{"compound": "AuInTe4", "space_group": "C2/m", "system": "+3% biaxial strain parallel to (001), zero out-of-plane strain", "method": "PET-OMat-S (machine-learned potential)", "lowest optical phonon at the zone centre (negative if imaginary) [cm⁻¹]": 30.98}
{"compound": "ScAuZn2", "space_group": "Fm-3m", "method": "r2SCAN", "absorption of a small sphere in water (400 to 700 nm) [μm²/μm³]": 19, "absorption of a small sphere in water (700 to 1350 nm) [μm²/μm³]": 7.0}
{"compound": "Cu2Ru2O5", "space_group": "Pna21", "method": "r2SCAN", "calculated band gap [eV]": 0.0}
{"compound": "amorphous As48Sb14Se38", "method": "r2SCAN with HSE06's shift", "remark": "a learned potential made the glass; this method failed a lab check: Tauc gap, between like materials", "calculated Tauc gap [eV]": 1.15}
{"compound": "La3IrO7", "space_group": "Cmcm", "method": "r2SCAN shifted to the HSE06 gap", "refractive index at long wavelengths": 2.38, "electronic permittivity": 5.67, "refractive index at 589 nm": 2.80, "birefringence at long wavelengths": 0.116, "birefringence at 589 nm": 0.759, "onset of direct absorption at 1 per μm [eV]": 1.40}
{"compound": "Co2Ni3Cu(0001) surface", "space_group": "P-3m1", "system": "12.1 Å thick film", "method": "MACE-MPA-0 (machine-learned potential)", "surface energy [J/m2]": 1.7}
{"compound": "Sr2CoGe", "space_group": "R3m", "system": "under uniaxial strain of +1% in the [0001] direction", "method": "PET-OMat-S (machine-learned potential)", "volume [Å³/atom]": 32}
{"compound": "Mo5CrGa2", "space_group": "P-4m2", "method": "r2SCAN+SOC", "spin magnetisation [T]": 0.08}
{"compound": "BaAg2MnS4", "space_group": "I222", "method": "r2SCAN", "highest phonon frequency [cm-1]": 359, "mean phonon frequency [cm-1]": 153, "Debye temperature of the mean phonon frequency [K]": 293, "widest phonon gap [cm-1]": 40, "zero point energy [meV/atom]": 28.4, "isochoric specific heat at 298 K [J/(g K)]": 0.350}
{"compound": "Cu3TeS", "space_group": "P21/m", "method": "r2SCAN+rVV10", "elastic constant (C55) [GPa]": 26.5, "elastic constant (C66) [GPa]": 16.0, "elastic constant (C15) [GPa]": -7.3, "elastic constant (C25) [GPa]": -15.0}
{"compound": "W3Se2Te4", "space_group": "P-6m2", "method": "r2SCAN+rVV10", "volume [Å³/atom]": 25}
{"compound": "CsYbTe4", "space_group": "P4/nbm", "method": "r2SCAN+rVV10", "sizes of spin moments (with spin-orbit coupling, Yb) [μB]": 0.32}